crystal & space group & case & functional & result \\
\hline
TaMnRu2 & P4/mmm & - & r²SCAN & Ta 5d partial density of states at the Fermi level per eV per Ta atom 0.31; Mn 3d partial density of states at the Fermi level per eV per Mn atom 0.24; Ru 4d partial density of states at the Fermi level per eV per Ru atom 0.41 \\
CeNCl & R-3m & - & r²SCAN+rVV10 shifted to the HSE06 gap & refractive index extrapolated to infinite wavelength 2.52; ε_∞ 6.34; real part of the complex refractive index at 589 nm 2.98; static electronic birefringence 0.131; optical birefringence at 589 nm 0.201; photon energy hν at the 1 per micron onset of direct absorption 2.30 eV \\
BeMgS2 & I-42d & Mg-on-Be antisite defect, under the most favorable growth conditions for the defect & r²SCAN with HSE06 band edges & defect formation energy E^f for a mid-gap Fermi level 0.27 eV \\
La2ZnPdO6 & P21/c & Zn on La's site & HSE06 & (+/0) CTL above the VBM 0.04 eV; (+/0) CTL below the CBM 2.89 eV; (0/−) CTL above the VBM 0.48 eV; (0/−) CTL below the CBM 2.46 eV \\